r2SCAN meta-GGA gives the (0001) surface of Pt4Cu (P-3m1) (slab: large) an adsorption energy of H2O by r2SCAN of -0.35 eV. r2SCAN meta-GGA predicts that orthorhombic Mo$_2$C(111) (slab: large) has an adsorption energy of H2O by r2SCAN of -1.14 eV, an adsorption energy of NH3 by r2SCAN of -1.42 eV and an adsorption energy of H2O less that of NH3 by r2SCAN of 0.28 eV.